## MnNbAl in P63/mmc, on the lattice of TiNbAl
PBEsol+DMFT results
largest lasting moment of a d shell in the paramagnet: 2.729 μB
largest instantaneous moment of a d shell: 3.127 μB

## CoSn2 in Fm-3m, -1% biaxial strain in the (001) plane
PBEsol+DMFT results
largest lasting moment of a d shell in the paramagnet: 0.106 μB
largest instantaneous moment of a d shell: 1.334 μB
mass enhancement of the quasiparticles: 1.246

## hexagonal Sc₆RuSe₂ in P6̄2m, #189
PBEsol+DMFT results
largest lasting moment of a d shell in the paramagnet: 0.062 μB
largest instantaneous moment of a d shell: 1.477 μB
mass enhancement of the quasiparticles: 1.013

## tetragonal Y₂FeAu in P4/mmm, #123, (001) plane strained biaxially by -0.75%
PBEsol+DMFT results
largest lasting moment of a d shell in the paramagnet: 0.773 μB
largest instantaneous moment of a d shell: 1.879 μB
mass enhancement of the quasiparticles: 1.632

## YCrNi4 in F-43m
PBEsol+DMFT results
largest lasting moment of a d shell in the paramagnet: 4.358 μB
largest instantaneous moment of a d shell: 4.440 μB

## tetragonal Cs₂MoOBr₅ in I4mm, #107
PBEsol+DMFT results
largest lasting moment of a d shell in the paramagnet: 0.947 μB
largest instantaneous moment of a d shell: 1.769 μB

## orthorhombic TaMoCuPt in Pmmm, #47
PBEsol+DMFT results
largest lasting moment of a d shell in the paramagnet: 0.267 μB
largest instantaneous moment of a d shell: 1.765 μB
mass enhancement of the quasiparticles: 1.124

## triclinic MnSb₂S₄ in P1̄, #2
PBEsol+DMFT results
remark: not the ground state
largest lasting moment of a d shell in the paramagnet: 4.783 μB
largest instantaneous moment of a d shell: 4.806 μB

## trigonal Na₃Li₃Zn₂NiO₆ in P31m, #157
PBEsol+DMFT results
largest lasting moment of a d shell in the paramagnet: 1.900 μB
largest instantaneous moment of a d shell: 1.929 μB

## hexagonal V₂CrB₆ in P6/mmm, #191
PBEsol+DMFT results
largest lasting moment of a d shell in the paramagnet: 0.715 μB
largest instantaneous moment of a d shell: 2.012 μB
mass enhancement of the quasiparticles: 1.610

## monoclinic Pd₂AgAu in P2/m, #10
PBEsol+DMFT results
largest lasting moment of a d shell in the paramagnet: 0.035 μB
largest instantaneous moment of a d shell: 0.646 μB
mass enhancement of the quasiparticles: 1.064

## monoclinic MnRh₂Ni₆ in C2/m, #12
PBEsol+DMFT results
largest lasting moment of a d shell in the paramagnet: 3.111 μB
largest instantaneous moment of a d shell: 3.398 μB

## monoclinic MnFePt₂Ni₄ in C2/m, #12
PBEsol+DMFT results
largest lasting moment of a d shell in the paramagnet: 3.571 μB
largest instantaneous moment of a d shell: 3.730 μB

## NbMnRuIr in F-43m, -0.5% biaxial strain in the (111) plane
PBEsol+DMFT results
largest lasting moment of a d shell in the paramagnet: 3.901 μB
largest instantaneous moment of a d shell: 4.009 μB

## tetragonal AlNb₄ in I4/m, #87
PBEsol+DMFT results
largest lasting moment of a d shell in the paramagnet: 0.107 μB
largest instantaneous moment of a d shell: 1.740 μB
mass enhancement of the quasiparticles: 1.117

## tetragonal La₂PdZnAs₂O₂ in P4̄m2, #115, Se-on-As substitution, 1 of 8 replaced
PBEsol+DMFT results
largest lasting moment of a d shell in the paramagnet: 0.047 μB
largest instantaneous moment of a d shell: 0.784 μB